Simulation summary

| compound | space group | theory | result |
|---|---|---|---|
| ZnNiCo4S8 | F-43m | PBE | unit cell volume (Z = 4) 853.8 Å³ |
| Y6Ni2S | P2_1/c | r2SCAN | unit-cell volume 456.7 Å³; number of formula units Z 2 |
| P2O5 | Fdd2 | SevenNet-l3i5+D3(BJ) (machine-learned potential) | volume of the unit cell 704.4 Å³; number of formula units Z 8 |
| Zr4C3N | R-3m | PBEsol | unit cell volume (hexagonal axes) 300.5 Å³; number of atoms in the cell 24 |
| CsAgPuS3 | Cmcm | r²SCAN+rVV10 | unit cell volume (24 atoms) 648.2 Å³ |
| BaSe3 | P-42_1m | r²SCAN+rVV10 | cell volume 225.4 Å³; number of formula units Z 2 |
| V3PtN | Pm-3m | HSE06 | volume of the conventional unit cell 58.56 Å³; number of formula units Z 1 |
| Na2V3O7 | C2/m | r2SCAN | unit-cell volume 241.9 Å³; number of atoms in the cell 24; volume per atom 10.08 Å³ |
| Sn2ZrSe6 | R-3 | HSE06+D3(BJ) | unit cell volume (hexagonal axes, Z = 3) 668.3 Å³ |
| chalcopyrite CdSnAs2 | - | HSE06 | cell volume 454.3 Å³; number of atoms in the cell 16 |
| ZrTaAl | Imma | HSE06 | unit-cell volume 229.9 Å³; number of formula units Z 4 |
| PdGa2Br4Cl2 | I4/mmm | r2SCAN | unit cell volume 489.9 Å³; number of formula units Z 2 |
| Ca9Fe2N8 | C2/m | r2SCAN | volume of the conventional unit cell (38 atoms) 651.7 Å³; volume per atom 17.15 Å³ |
| AgCuAl4 | Cmmm | PBE | cell volume 216.0 Å³; number of atoms in the cell 12 |
| SrMg2Al2N4 | Cm | r²SCANh | unit-cell volume 220.1 Å³; number of formula units Z 2 |
| InRuO4 | P2_1/c | r2SCAN | volume of the conventional unit cell (12 atoms) 140.6 Å³; volume per atom 11.72 Å³ |